Calculated properties

Compound & Symmetry & Theory & Result \\
\hline
SiGe & P-6m2 & GFN1-xTB (tight binding) & cell volume 184.2 Å³; number of formula units Z 4 \\
MoNaKBr6 & P-31c & r2SCAN+U+rVV10 & cell volume V 589.1 Å³; number of atoms in the cell 18; volume per atom 32.73 Å³ \\
WTa6 & C2/m & DFT (PBEsol) & unit cell volume 243.3 Å³; number of formula units Z 2 \\
double perovskite barium magnesium tungstate & - & LAK & cell volume (Z = 4) 545.2 Å³ \\
Co2Zr & Fd-3m & PET-OMat-S (machine-learned potential) & unit cell volume (24 atoms) 328.4 Å³ \\
cubic potassium tantalum oxide & - & PET-OMAD-S (machine-learned potential) & conventional cell volume (Z = 1) 63.28 Å³; volume per atom 12.66 Å³ \\
ZnBaCl4 & I41/a & r2SCAN+rVV10 & unit cell volume (24 atoms) 657.8 Å³ \\
Sc4AgNi2Cd & R-3m & DFT (PBEsol) & cell volume V (hexagonal axes) 426.1 Å³; number of formula units Z 3; volume per atom 17.76 Å³ \\
Al2FeCr & Fm-3m & DFT (r2SCAN) & volume of the conventional unit cell 205.6 Å³; number of formula units Z 4; volume per atom 12.85 Å³ \\
CdHg2TeS2 & Cc & r2SCAN+rVV10 & conventional cell volume (Z = 4) 676.6 Å³ \\
AlSr3Sb2P & Cmce & r2SCAN+rVV10 & unit cell volume (56 atoms) 1768 Å³ \\
W3SiN5 & P-3 & r2SCAN+rVV10 & conventional cell volume 558.9 Å³; number of formula units Z 6 \\
Mg2MnWO6 & R3 & r2SCAN+U & volume of the conventional unit cell (hexagonal axes, Z = 3) 324.9 Å³; volume per atom 10.83 Å³ \\
ThB12 (thorium dodecaboride) & Fm-3m & SevenNet-l3i5 (machine-learned potential) & volume of the unit cell (52 atoms) 438.8 Å³ \\
Hg4BeTe5 & Cm & revTPSS & unit cell volume (20 atoms) 658.4 Å³ \\
ZrAg4Te3S & Cm & DFT (r2SCAN) & volume of the conventional unit cell (18 atoms) 514.9 Å³ \\
Zn5Hf3 & Pmmm & DFT (r2SCAN) & conventional cell volume 134.5 Å³; number of formula units Z 1; volume per atom 16.81 Å³ \\
Cs4K3NiO8 & P-1 & r2SCAN+U & volume of the conventional unit cell (Z = 2) 699.8 Å³ \\
RuHfSr2O6 & C2/m & DFT-LDA & volume of the conventional unit cell (Z = 2) 246.9 Å³; volume per atom 12.34 Å³ \\
NaH2PO4 & P21/c & DFT (r2SCAN) & cell volume (Z = 8) 665.0 Å³; volume per atom 10.39 Å³ \\
SnGe3SSe3 & I4mm & DFT (PBEsol) & cell volume 357.5 Å³; number of atoms in the cell 16; volume per atom 22.34 Å³ \\
Sc4GaN5 & R-3m & DFT (PBE) & unit cell volume (hexagonal axes, 30 atoms) 335.4 Å³ \\
Pd3Al & Pm-3m & LAK & unit cell volume 62.15 Å³; number of formula units Z 1 \\
Au3Y7 & P63mc & DFT (r2SCAN) & unit-cell volume 564.6 Å³; number of formula units Z 2 \\
LaOBiTe2 & P4/nmm & DFT (PBEsol) & unit cell volume 284.3 Å³; number of atoms in the cell 10 \\
AlPTe3Se & P1 & hybrid DFT (HSE06) & cell volume (6 atoms) 195.2 Å³; volume per atom 32.53 Å³ \\
TiZrSr2O6 & P4/mmm & DFT (PBEsol) & unit cell volume (10 atoms) 129.7 Å³; volume per atom 12.97 Å³ \\
SrS3 & P-421m & optB88-vdW & conventional cell volume 179.8 Å³; number of atoms in the cell 8 \\
ThCr2Si2-type Co2LaP2 & - & DFT (r2SCAN) & unit cell volume (Z = 2) 159.4 Å³ \\
TaNaI6 & C2/m & HSE06+D3 & volume of the unit cell (Z = 2) 652.2 Å³ \\
Tb5Ge3C & P63/mcm & DFT (r2SCAN) & conventional cell volume (18 atoms) 409.1 Å³ \\
GaCsCl3 & Pm-3m & MACE-MPA-0 (machine-learned potential) & unit cell volume 143.1 Å³; number of atoms in the cell 5 \\